Task: estimate the r2SCAN+U+rVV10 result for monoclinic TlMnInCl4 (space group P21/m).
Answer: Curie-Weiss temperature θCW -5.0 K

Task: estimate the r2SCAN+rVV10 shifted to the HSE06 gap result for ZnIn2Te2S2 (space group C2).
Answer: long-wavelength limit of the optical refractive index n∞ 2.69, ion-clamped dielectric constant 7.22, n(589 nm) 3.09, optical birefringence (λ → ∞) 0.186, birefringence at 589 nm 0.220 and lowest photon energy with direct absorption coefficient α_dir ≥ 1 μm⁻¹ 1.88 eV

Q: What does r2SCAN+rVV10 give for a praseodymium oxyiodide (001) [P4/nmm]/gallium arsenide (110) [F-43m] stack, fit 2?
A: The work of separation is 0.171 J/m2, the minimum interfacial distance is 3.74 Å and the interface dipole potential is -0.0864 eV.

Task: estimate the r2SCAN+D3(BJ) result for CuNb3O8 (space group C2/c).
Answer: hole effective mass mh* harmonically averaged over directions 2.610 mₑ

Q: What does r2SCAN give for trigonal Li3Mg2ZnAs3 (space group P3m1)?
A: The mass density is 3.55 g/cm^3 and the cohesive energy per atom is 2.82 eV per atom.

Q: What does r2SCAN + SOC give for holes in Ca4MgF10 (space group I4/m)?
A: The largest ratio of power factor to scattering time at 300 K is 27 ×10¹⁰ W/(m K² s), the largest ratio of power factor to scattering time at 600 K is 44 ×10¹⁰ W/(m K² s) and the largest ratio of power factor to scattering time at 900 K is 48 ×10¹⁰ W/(m K² s).

Task: estimate the r2SCAN + SOC result for Tl3Cd2SnF9 (space group P-3m1).
Answer: Eg (r2SCAN+SOC) 2.21 eV

Q: What does BEEF-vdW, on RPBE's structures give for the (10-11) surface of Mo3Se4 (space group R-3) (remark: relaxed again to a volume 10% larger than its try's)?
A: The O adsorption energy (BEEF-vdW) is 0.35 eV, the adsorption energy ΔE_ads of OOH calculated with the BEEF-vdW functional is 3.11 eV and the BEEF-vdW adsorption energy difference E_ads(O) − E_ads(OOH) is -2.77 eV.

Task: estimate the r2SCAN result for orthorhombic MgNiIr(101) (space group Imma).
Answer: work function φ 3.28 eV

Q: What does r2SCAN+rVV10 give for Ti5P2Te4 (space group R-3m)?
A: The absorptive part of the interband relative permittivity at 0.5 eV is 36, the absorptive part of the interband relative permittivity at 0.75 eV is 49, the absorptive part of the interband relative permittivity at 1 eV is 35, the absorptive part of the interband relative permittivity at 1.25 eV is 30, the absorptive part of the interband relative permittivity at 1.5 eV is 22 and the absorptive part of the interband relative permittivity at 2 eV is 16.

Task: estimate the HSE06 + SOC result for electron carriers in monoclinic Na2C2O4 (space group P21/c).
Answer: largest ratio of power factor to scattering time at 300 K 6.5 ×10¹⁰ W/(m K² s), largest ratio of power factor to scattering time at 600 K 12 ×10¹⁰ W/(m K² s) and largest ratio of power factor to scattering time at 900 K 14 ×10¹⁰ W/(m K² s)

Task: estimate the HSE06 result for the H self-interstitial (H(i)) in monoclinic CaB5O8(OH)·H2O (space group P21/c).
Answer: (+/-) CTL above the VBM 4.25 eV and (+/-) CTL below the CBM 3.08 eV

Q: What does r2SCAN+D3(BJ)-ATM give for Cs2NaAlBr6 (space group Fm-3m)?
A: The E_f is -1.90 eV per atom.

Q: What does HSE06 give for cubic FrAt (space group Pm-3m)?
A: The calculated electronic band gap is 3.41 eV.

Q: What does r2SCAN give for Nd2Pt2O7 (space group Fd-3m)?
A: The electron Fröhlich parameter αe is 1.64, the polaronic binding energy of a conduction electron is 67 meV, the e⁻ polaron eff. mass is 1.4 mₑ, the αh is 2.06, the binding energy of the hole polaron is 85 meV and the polaronic hole mass is 2.4 mₑ.

Q: What does r2SCAN give for monoclinic YMgZn11 (space group C2/m)?
A: The elastic constant C11 is 125 GPa, the elastic constant C12 is 58.3 GPa, the elastic constant C13 is 47.6 GPa, the elastic constant C22 is 147 GPa, the elastic constant C23 is 67.6 GPa and the elastic constant C33 is 153 GPa.